Simulation summary

Re₃As₇ (#229) was studied in r2SCAN meta-GGA, where its isochoric heat capacity (50 K) equals 54 J/(mol K), its isochoric heat capacity (100 K) equals 148 J/(mol K), its isochoric heat capacity (200 K) equals 216 J/(mol K), its isochoric heat capacity (298 K) equals 233 J/(mol K), its isochoric heat capacity (600 K) equals 245 J/(mol K) and its isochoric heat capacity (1000 K) equals 248 J/(mol K). When it is measured, the heat capacity is 248.64 J/(mol K) (single crystal, 298.15 K).